Simulation summary

When trigonal RbK3(TeO3)2 in #150 is calculated with r²SCAN shifted to the HSE06 gap, the absorption threshold for vertical transitions at α = 1 μm⁻¹ is 4.87 eV, the calculated absorption edge offset above E_g is 0.23 eV, the absorption threshold for vertical transitions at α = 10 μm⁻¹ is 4.98 eV, the direct absorption coefficient at 589 nm is 0.00 per μm and the ideal solar conversion efficiency of a 0.5 micron thick PV cell without phonon-assisted absorption is 0.0 %. When C7H4O2ClF in P-1 is calculated with r²SCAN+rVV10 shifted to the HSE06 gap, the absorption threshold for vertical transitions at α = 1 μm⁻¹ is 4.47 eV, the calculated absorption edge offset above E_g is 0.17 eV, the absorption threshold for vertical transitions at α = 10 μm⁻¹ is 4.49 eV, the direct absorption coefficient at 589 nm is 0.00 per μm and the ideal solar conversion efficiency of a 0.5 micron thick PV cell without phonon-assisted absorption is 0.0 %. When zavaritskite (BiOF) in P4/nmm is calculated with r²SCAN shifted to the HSE06 gap + SOC, the absorption threshold for vertical transitions at α = 1 μm⁻¹ is 4.57 eV, the calculated absorption edge offset above E_g is 0.53 eV, the absorption threshold for vertical transitions at α = 10 μm⁻¹ is 5.12 eV, the direct absorption coefficient at 589 nm is 0.00 per μm and the ideal solar conversion efficiency of a 0.5 micron thick PV cell without phonon-assisted absorption is 0.0 %. When rhombohedral Li2CaNiF6 in #146 is calculated with r²SCAN+U shifted to the HSE06 gap, the absorption threshold for vertical transitions at α = 1 μm⁻¹ is 6.66 eV, the calculated absorption edge offset above E_g is 0.06 eV, the absorption threshold for vertical transitions at α = 10 μm⁻¹ is 8.19 eV, the direct absorption coefficient at 589 nm is 0.00 per μm and the ideal solar conversion efficiency of a 0.5 micron thick PV cell without phonon-assisted absorption is 0.0 %.